Calculated properties

Nd2NiMnO6 [P21/c]
functional: r²SCAN+U
other spins edge below the valence band top: 0.51 eV
other spins edge above the conduction band bottom: 0.96 eV